Calculated properties

With PET-OMat-S (machine-learned potential), we obtain for Ti2PtNiSi4 in Pm a cell volume V of 119.1 Å³, a number of formula units Z of 1 and a volume per atom of 14.89 Å³.

With DFT (PBE), we obtain for Pb3ZrTi2O9 in Pm a unit-cell volume (15 atoms) of 215.6 Å³ and a volume per atom of 14.37 Å³.

Calculations on Cu4Hf2Se5S in No. 6 with DFT (PBEsol) yield a unit cell volume of 241.8 Å³ and a number of atoms in the cell of 12.

With r²SCAN+rVV10, we obtain for Bi4MnTe4 in No. 166 a cell volume V (hexagonal axes) of 893.4 Å³ and a number of atoms in the cell of 27.

Calculations on Mg2PBr in No. 187 with MACE-MPA-0+D3(BJ) (machine-learned potential) yield a volume of the conventional unit cell (4 atoms) of 94.82 Å³.

With DFT (r2SCAN), we obtain for Ce2FeAl6 in Fm-3m a unit cell volume of 694.1 Å³ and a number of formula units Z of 4.

Calculations on ZrTi5N6 in No. 12 with DFT (r2SCAN) yield a cell volume V (24 atoms) of 238.6 Å³ and a volume per atom of 9.940 Å³.

Calculations on LiMnF3 in No. 148 with DFT (r2SCAN) yield a unit cell volume (hexagonal axes) of 328.1 Å³ and a number of formula units Z of 6.

Calculations on WFe3Co2Al4 in R-3m with DFT (r2SCAN) yield a conventional cell volume (hexagonal axes, 30 atoms) of 351.6 Å³.

Calculations on KCoAu3C6N6 in No. 149 with vdW-DF2 (remark: doubtful: the run may have ended in a false, metastable or unconverged electronic or spin state) yield a volume of the unit cell (Z = 1) of 329.5 Å³.

Calculations on La4YZr3Bi2Sb2 in No. 5 with DFT (PBEsol) yield a volume of the conventional unit cell of 679.6 Å³ and a number of formula units Z of 2.

Calculations on Ge2Sb2SeTe4 in No. 8 with DFT (PBE) yield a unit cell volume (18 atoms) of 566.1 Å³.

With vdW-DF2, we obtain for B20 CoSi in P213 a unit cell volume of 92.48 Å³ and a number of formula units Z of 4.

With PET-OMat-S (machine-learned potential), we obtain for Y4Rh4PbSi3 in No. 107 a conventional cell volume of 483.4 Å³, a number of formula units Z of 2 and a volume per atom of 20.14 Å³.

Calculations on Ag3Au5 in No. 65 with DFT (r2SCAN) yield a volume of the conventional unit cell of 278.2 Å³, a number of formula units Z of 2 and a volume per atom of 17.39 Å³.

Calculations on LiInBr2I2 in No. 10 with PBE+D3(BJ) yield a conventional cell volume of 184.7 Å³ and a number of atoms in the cell of 6.

Calculations on Tl4PbBi3 in No. 139 with DFT (r2SCAN) yield a unit cell volume of 504.8 Å³ and a number of formula units Z of 2.

With SevenNet-l3i5 (machine-learned potential), we obtain for Ca4Fe4P4CN3 in No. 107 a cell volume (Z = 2) of 448.0 Å³.

With DFT (r2SCAN), we obtain for YZn9Al2 in No. 141 a volume of the unit cell (Z = 4) of 753.6 Å³.

With r²SCAN+rVV10, we obtain for Ag12Cd6Sn4TaMoTe12Se12 in No. 5 a conventional cell volume (96 atoms) of 2871 Å³.

With DFT-LDA, we obtain for Ge2Si in I4/mmm a cell volume V (Z = 2) of 101.6 Å³ and a volume per atom of 16.94 Å³.

With DFT (r2SCAN), we obtain for TiW in No. 25 a unit cell volume of 130.5 Å³ and a number of formula units Z of 4.

With r²SCAN+SOC, we obtain for Nb4AlSn in I422 a volume of the conventional unit cell (12 atoms) of 222.7 Å³.

With PET-OMAD-S (machine-learned potential), we obtain for InGaAlP3 in No. 156 a conventional cell volume (Z = 1) of 131.6 Å³.